DFT results

Calculations on GaN covered by a-Hf<sub>0.8</sub>B<sub>0.2</sub>O<sub>1.38</sub>N<sub>0.35</sub> with r²SCAN with hybrid band edges (remark: a learned potential made the glass) yield a VBM of GaN relative to Hf<sub>0.8</sub>B<sub>0.2</sub>O<sub>1.38</sub>N<sub>0.35</sub> of 0.274 eV.

Calculations on ScY2GaN4 [Cmmm] with LAK yield an average electron effective mass of 0.33 mₑ.

With r²SCAN, we obtain for AgGa<sub>4</sub>Zn [No. 13] a ρλ along the worst axis of 13.2 ×10⁻¹⁶ Ω m².

With r²SCAN, we obtain for Cu<sub>2</sub>S<sub>3</sub>Sr<sub>2</sub> [No. 12] (temperature: 300 K) a κ<sub>ph</sub> of 3.0 W m-1 K-1, a lattice contribution to thermal conductivity in the isotopically pure limit of 3.0 W m-1 K-1, a lattice thermal conductivity κ<sub>L</sub> for 100 nm grains of 2.2 W m-1 K-1, a lattice component of thermal diffusivity of 1.7 mm²/s, a heat capacity at constant volume (C<sub>v</sub>) of 1.73 MJ/(m³ K) and an anharmonic linewidth/frequency (heat-capacity-weighted, %) of 3.4.

With HSE, we obtain for CaF<sub>12</sub>Fr<sub>4</sub>Mg<sub>3</sub> [No. 166] a computed E<sub>gap</sub> of 8.43 eV.

Calculations on RuAgZn [P4/nmm] with r²SCAN yield a ρλ along the worst axis of 37.7 ×10⁻¹⁶ Ω m².

Calculations on La3CuHfS7 [P63] with HSE (remark: doubtful: it relaxed to a cell whose proportions differ from the given one's by over 8%) yield a volume per atom of 23.9 Å3/atom.

Calculations on Na2CdTeS [P3m1] with r²SCAN+rVV10 shifted to the HSE06 gap yield a static index of refraction (electronic only) of 2.34, a high-frequency dielectric constant of 5.45, a RI at 589 nm of 2.57, a birefringence in the long-wavelength limit of 0.047, a Δn at 589 nm of 0.119 and an absorption threshold for vertical transitions at α = 1 μm⁻¹ of 2.30 eV.

With HSE06+SOC, we obtain for mobile electrons in CsMo<sub>3</sub>Se<sub>3</sub> [No. 176] a Seebeck coefficient (1e+18 cm⁻³ doping, 300 K) of -1 μV/K, a Seebeck coefficient (1e+19 cm⁻³ doping, 300 K) of -5 μV/K and a Seebeck coefficient (1e+21 cm⁻³ doping, 300 K) of -18 μV/K.

With r²SCAN+rVV10, we obtain for Pbcn V2C(010) on Im-3m Mo(110) an interfacial work of separation of 4.98 J m-2, a smallest cross-interface atomic separation of 2.03 Å and a contact potential difference Φ(V<sub>2</sub>C) − Φ(Mo) of -1.12 eV.

Calculations on Cl<sub>2</sub>InK [No. 166] with HSE yield a formation enthalpy of -1.27 eV/atom.

Calculations on CaCo6Sb4 [P-6m2] with r²SCAN yield an avg. Bader vol. (Ca) of 13.0 Å3, an avg. Bader vol. (Co) of 13.3 Å3 and an avg. Bader vol. (Sb) of 21.9 Å3.

Calculations on Al2SbP [I-42d] with r²SCAN and r²SCAN+rVV10 (remark: signs depend on the cell's orientation) yield an electro-optic tensor element r<sub>41</sub> of 0.97 pm/V and an electro-optic tensor element r<sub>63</sub> of 0.91 pm/V.

Calculations on amorphous Al59Si26Zr15 oxide with r²SCAN+rVV10 (remark: a learned potential made the glass) yield a harmonic heat capacity at 500 K of 0.870 J/(g K) and a harmonic heat capacity at 600 K of 0.917 J/(g K).

With r²SCAN+SOC, we obtain for mobile electrons in B<sub>3</sub>Ca<sub>4</sub>LiN<sub>6</sub> [No. 229] a Seebeck coefficient (1e+18 cm⁻³ doping, 600 K) of -474 μV/K, a Seebeck coefficient (1e+19 cm⁻³ doping, 600 K) of -279 μV/K and a Seebeck coefficient (1e+20 cm⁻³ doping, 600 K) of -111 μV/K.

With HSE, we obtain for a Cd<sub>Al</sub> center (next to 6 Al and 6 Rh) in Al<sub>5</sub>Rh<sub>2</sub> [No. 194] (on 1 of 20 sublattice sites) a D(E) averaged from about 0.4 eV below to about 0.4 eV above E<sub>F</sub> of 0.193 states/eV per atom.

With HISS, we obtain for the (100) As<sub>2</sub>BaCrCu surface [No. 119] (6.1 Å thick film) a computed E<sub>gap</sub> of 0.00 eV.

With r²SCAN+rVV10, we obtain for Ba<sub>2</sub>Ge<sub>2</sub>Te<sub>5</sub> [No. 33] a per-atom electron population of the occupied Ba(5p) states of 6.0, a VBM-referenced center of mass of the occupied Ba 5p partial DOS of -13.12 eV, a per-atom electron population of the occupied Ge(4s) states of 1.4, a VBM-referenced center of mass of the occupied Ge 4s partial DOS of -9.01 eV, a per-atom electron population of the occupied Ge(4p) states of 2.5 and a per-atom electron population of the occupied Te(5s) states of 1.8.

Calculations on Al<sub>12</sub>CaIr<sub>6</sub> [No. 166] with r²SCAN yield a bulk modulus of 127 GPa.

With r²SCAN+rVV10, we obtain for C<sub>16</sub>H<sub>10</sub>CdCl<sub>2</sub>N<sub>10</sub>S<sub>2</sub> [No. 2] an average electron effective mass of 4.30 mₑ.

Calculations on O<sub>14</sub>STe<sub>4</sub>Tm<sub>2</sub> [No. 2] with r²SCAN yield a VB1–VB2 splitting of 0.01 eV.

With r²SCAN, we obtain for the (010) MgMo<sub>3</sub>S<sub>4</sub> surface [No. 2] (top layer S, then S and Mg) a surface formation energy of 0.37 J m-2.

With r²SCAN+rVV10, we obtain for Tl3SmY2Se6 [C2/m] an Y-site V<sub>zz</sub> of 0.63 ×10²¹ V/m² and an EFG asymmetry parameter η at the Y site of 0.26.

Calculations on CeMn2I8 [C2/m, No. 12] with r²SCAN+U+rVV10 shifted to the HSE06 gap yield a computed energy difference ΔE (absorption onset minus band gap) of 0.21 eV, an absorption threshold for vertical transitions at α = 10 μm⁻¹ of 2.04 eV, an α<sub>dir</sub>(589 nm) of 12 per μm and an ideal solar cell efficiency η (thickness L = 0.5 μm, direct absorption) of 24.2 %.

With a dielectric-dependent hybrid+SOC, we obtain for a SrSnO<sub>3</sub>/KTa<sub>0.25</sub>Nb<sub>0.75</sub>O<sub>3</sub> heterostructure on KTaO<sub>3</sub>(001) a VBM of SrSnO<sub>3</sub> relative to KTa<sub>0.25</sub>Nb<sub>0.75</sub>O<sub>3</sub> of -0.618 eV, a computed E<sub>g</sub>(SrSnO<sub>3</sub>) of 4.530 eV and a computed E<sub>g</sub>(KTa<sub>0.25</sub>Nb<sub>0.75</sub>O<sub>3</sub>) of 3.022 eV.

Calculations on Cu<sub>14</sub>MgSi [No. 38] with r²SCAN yield a volume per atom of 11.8 Å3/atom.

Calculations on Ca<sub>2</sub>In<sub>3</sub>Ni [No. 25] with r²SCAN yield a lightness (L*) of 84, a CIE 1976 a* coordinate of -6, a CIELAB b* of 12 and a C*<sub>ab</sub> of 13.

With r²SCAN+U, we obtain for HfMnO<sub>6</sub>Sn [No. 102] a u<sub>rms</sub>,∥c(Mn, 298 K) of 0.049 Å, an rms vibrational amplitude of manganese in a direction perpendicular to c at 298 K of 0.054 Å, a u<sub>rms</sub>,∥c(Hf, 298 K) of 0.052 Å, an rms vibrational amplitude of hafnium in a direction perpendicular to c at 298 K of 0.062 Å, a u<sub>rms</sub>,∥c(Sn, 298 K) of 0.049 Å and an rms vibrational amplitude of tin in a direction perpendicular to c at 298 K of 0.057 Å.

Calculations on AlBFe [No. 51] with r²SCAN yield an avg. Bader vol. (Fe) of 13.0 Å3, an avg. Bader vol. (Al) of 4.3 Å3 and an avg. Bader vol. (B) of 11.7 Å3.

Calculations on Ba<sub>2</sub>Ni<sub>2</sub>Zn [No. 166] with r²SCAN+rVV10 yield a mass per unit volume of 5.39 g/cc, an energy relative to competing phases of 5 meV atom⁻¹, an E<sub>coh</sub> per atom of 3.29 eV/atom and an electronic density of states at the Fermi level N(E<sub>F</sub>) of 0.84 per eV per atom.

With HSE, we obtain for CI<sub>3</sub>LiN<sub>2</sub>Sr<sub>2</sub> [No. 227] a high-frequency dielectric constant of 3.80, an optical index n of 1.95, a linear birefringence of 0.000, a reflectance in the transparent region below the gap of 0.104 and an electronic dipole polarizability of 26.0 Å³ per formula unit.

With r²SCAN+rVV10 shifted to the HSE06 gap, we obtain for I<sub>6</sub>NbSn [No. 12] a principal refractive index at 589 nm (23° from a) of 2.37, a 589 nm refractive index for polarization 31° off the c-axis of 2.51 and an index of refraction at 589 nm along a principal axis tilted 11° from b of 2.61.